DFT results

In$_{2}$K$_{2}$O$_{6}$Pb [C2/m, no. 12]
functional: r²SCAN shifted to the HSE06 gap
direct absorption onset at α = 1 μm⁻¹: 3.56 eV
calculated absorption threshold measured from the band-gap energy: 0.44 eV
direct absorption onset at α = 10 μm⁻¹: 4.04 eV
α$_{direct}$ at λ = 589 nm: 0.00 per μm
η$_{max}$ of an ideal 0.5 μm thick solar cell (direct transitions only): 1.2 %

Br$_{6}$NaRbTc [P$\bar{3}$1c, no. 163]
functional: r²SCAN+rVV10 shifted to the HSE06 gap
direct absorption onset at α = 1 μm⁻¹: 3.04 eV
calculated absorption threshold measured from the band-gap energy: 0.07 eV
direct absorption onset at α = 10 μm⁻¹: 3.15 eV
α$_{direct}$ at λ = 589 nm: 0.00 per μm
η$_{max}$ of an ideal 0.5 μm thick solar cell (direct transitions only): 4.2 %

C$_{15}$H$_{10}$ClFO$_{2}$S [P$\bar{1}$, no. 2]
functional: r²SCAN+rVV10 shifted to the HSE06 gap
direct absorption onset at α = 1 μm⁻¹: 3.55 eV
calculated absorption threshold measured from the band-gap energy: 0.19 eV
direct absorption onset at α = 10 μm⁻¹: 3.61 eV
α$_{direct}$ at λ = 589 nm: 0.00 per μm
η$_{max}$ of an ideal 0.5 μm thick solar cell (direct transitions only): 1.3 %

(NH$_{4}$)$_{2}$Fe(SO$_{4}$)$_{2}$·6H$_{2}$O [P2$_{1}$/c, no. 14]
functional: r²SCAN+U+rVV10 shifted to the HSE06 gap
direct absorption onset at α = 1 μm⁻¹: 6.77 eV
calculated absorption threshold measured from the band-gap energy: 2.55 eV
direct absorption onset at α = 10 μm⁻¹: 8.03 eV
α$_{direct}$ at λ = 589 nm: 0.00 per μm
η$_{max}$ of an ideal 0.5 μm thick solar cell (direct transitions only): 0.0 %

F$_{3}$LiPb [R3c, no. 161]
functional: r²SCAN shifted to the HSE06 gap+SOC
direct absorption onset at α = 1 μm⁻¹: 5.29 eV
calculated absorption threshold measured from the band-gap energy: 0.00 eV
direct absorption onset at α = 10 μm⁻¹: 5.41 eV
α$_{direct}$ at λ = 589 nm: 0.00 per μm
η$_{max}$ of an ideal 0.5 μm thick solar cell (direct transitions only): 0.0 %

CrSnF5 [Immm]
functional: r²SCAN+U shifted to the HSE06 gap
direct absorption onset at α = 1 μm⁻¹: 3.85 eV
calculated absorption threshold measured from the band-gap energy: 0.10 eV
direct absorption onset at α = 10 μm⁻¹: 4.45 eV
α$_{direct}$ at λ = 589 nm: 0.00 per μm
η$_{max}$ of an ideal 0.5 μm thick solar cell (direct transitions only): 0.1 %

B$_{2}$Na$_{2}$O$_{5}$Zn [C2/c, no. 15]
functional: r²SCAN shifted to the HSE06 gap
direct absorption onset at α = 1 μm⁻¹: 5.66 eV
calculated absorption threshold measured from the band-gap energy: 0.32 eV
direct absorption onset at α = 10 μm⁻¹: 7.16 eV
α$_{direct}$ at λ = 589 nm: 0.00 per μm
η$_{max}$ of an ideal 0.5 μm thick solar cell (direct transitions only): 0.0 %

Li$_{2}$O$_{6}$PdTe [Pnn2, no. 34]
functional: r²SCAN shifted to the HSE06 gap
direct absorption onset at α = 1 μm⁻¹: 3.37 eV
calculated absorption threshold measured from the band-gap energy: 0.19 eV
direct absorption onset at α = 10 μm⁻¹: 3.48 eV
α$_{direct}$ at λ = 589 nm: 0.00 per μm
η$_{max}$ of an ideal 0.5 μm thick solar cell (direct transitions only): 2.0 %

CaILaO$_{2}$ [P2$_{1}$/m, no. 11]
functional: r²SCAN+rVV10 shifted to the HSE06 gap
direct absorption onset at α = 1 μm⁻¹: 5.08 eV
calculated absorption threshold measured from the band-gap energy: 0.03 eV
direct absorption onset at α = 10 μm⁻¹: 5.56 eV
α$_{direct}$ at λ = 589 nm: 0.00 per μm
η$_{max}$ of an ideal 0.5 μm thick solar cell (direct transitions only): 0.0 %

C11H13N5 [P-1]
functional: r²SCAN+rVV10 shifted to the HSE06 gap
direct absorption onset at α = 1 μm⁻¹: 5.26 eV
calculated absorption threshold measured from the band-gap energy: 0.03 eV
direct absorption onset at α = 10 μm⁻¹: 6.01 eV
α$_{direct}$ at λ = 589 nm: 0.00 per μm
η$_{max}$ of an ideal 0.5 μm thick solar cell (direct transitions only): 0.0 %

F$_{6}$FeMn$_{2}$ [P4$_{2}$/mnm, no. 136]
functional: r²SCAN+U shifted to the HSE06 gap
direct absorption onset at α = 1 μm⁻¹: 5.09 eV
calculated absorption threshold measured from the band-gap energy: 1.59 eV
direct absorption onset at α = 10 μm⁻¹: 6.64 eV
α$_{direct}$ at λ = 589 nm: 0.00 per μm
η$_{max}$ of an ideal 0.5 μm thick solar cell (direct transitions only): 0.0 %

F$_{6}$HPuTl [P1, no. 1]
functional: r²SCAN shifted to the HSE06 gap
direct absorption onset at α = 1 μm⁻¹: 3.19 eV
calculated absorption threshold measured from the band-gap energy: 0.14 eV
direct absorption onset at α = 10 μm⁻¹: 5.66 eV
α$_{direct}$ at λ = 589 nm: 0.00 per μm
η$_{max}$ of an ideal 0.5 μm thick solar cell (direct transitions only): 2.3 %

GaRbS$_{2}$ [C2/c, no. 15]
functional: r²SCAN+rVV10 shifted to the HSE06 gap
direct absorption onset at α = 1 μm⁻¹: 4.02 eV
calculated absorption threshold measured from the band-gap energy: 0.17 eV
direct absorption onset at α = 10 μm⁻¹: 4.54 eV
α$_{direct}$ at λ = 589 nm: 0.00 per μm
η$_{max}$ of an ideal 0.5 μm thick solar cell (direct transitions only): 0.0 %

BaCl$_{6}$NaU [P$\bar{3}$1c, no. 163]
functional: r²SCAN+U shifted to the HSE06 gap
direct absorption onset at α = 1 μm⁻¹: 3.38 eV
calculated absorption threshold measured from the band-gap energy: 0.03 eV
direct absorption onset at α = 10 μm⁻¹: 3.71 eV
α$_{direct}$ at λ = 589 nm: 0.00 per μm
η$_{max}$ of an ideal 0.5 μm thick solar cell (direct transitions only): 1.8 %

FrK$_{2}$O$_{4}$V [I$\bar{4}$2m, no. 121]
functional: r²SCAN+U shifted to the HSE06 gap
direct absorption onset at α = 1 μm⁻¹: 5.29 eV
calculated absorption threshold measured from the band-gap energy: 0.04 eV
direct absorption onset at α = 10 μm⁻¹: 5.45 eV
α$_{direct}$ at λ = 589 nm: 0.00 per μm
η$_{max}$ of an ideal 0.5 μm thick solar cell (direct transitions only): 0.0 %

C$_{2}$H$_{8}$Br$_{2}$Si$_{2}$ [Pbca, no. 61]
functional: r²SCAN+rVV10 shifted to the HSE06 gap
direct absorption onset at α = 1 μm⁻¹: 6.09 eV
calculated absorption threshold measured from the band-gap energy: 0.12 eV
direct absorption onset at α = 10 μm⁻¹: 6.88 eV
α$_{direct}$ at λ = 589 nm: 0.00 per μm
η$_{max}$ of an ideal 0.5 μm thick solar cell (direct transitions only): 0.0 %